compound & symmetry & functional & remark & result \\
\hline
Cd$_{6}$Se$_{3}$Te$_{2}$S & P31m, No. 157 & HISS & - & unit-cell volume (Z = 1) 358.0 Å³; volume per atom 29.84 Å³ \\
wurtzite-derived zinc antimony nitride & - & HSE06 & - & unit cell volume (24 atoms) 312.2 Å³ \\
SrAu$_{2}$ZnAl & F222, No. 22 & PBEsol & - & cell volume V 419.2 Å³; number of atoms in the cell 20; volume per atom 20.96 Å³ \\
BaSrCuWO$_{6}$ & I-4, No. 82 & vdW-DF-cx & doubtful: it relaxed to a cell whose proportions differ from the given one's by over 8% & volume of the unit cell (Z = 2) 257.2 Å³ \\
hcp Zn & P63/mmc & r2SCAN & - & cell volume V 28.38 Å³; number of atoms in the cell 2 \\
CuPb$_{2}$P$_{3}$ & Imm2, No. 44 & PET-OMAD-S (machine-learned potential) & - & unit cell volume (Z = 2) 288.4 Å³ \\
Er$_{3}$Mn$_{4}$Al$_{4}$ & Immm, No. 71 & PBE & - & cell volume 401.5 Å³; number of formula units Z 2 \\
YC3O6H3 & R3m & r2SCAN & - & volume of the conventional unit cell (hexagonal axes) 368.4 Å³; number of atoms in the cell 39 \\